Calculated properties

Crystal; Space group; Method; Total magnetic moment per atom [Bohr magnetons per atom]; experimental value
SrPo; Fm-3m; DFT-HSE06; 0.00; -
SnCu3O5; #8; r²SCAN+rVV10; 0.00; -
CrAu6Zn2; P-1; DFT-r2SCAN; 0.00; -
FeVO3; R3c; r²SCAN+U; 0.00; FeVO3 (phase not stated): saturation moment per atom 0.03 μB (4.2 K, at 11 kG, weak net moment, vibrating coil magnetometer)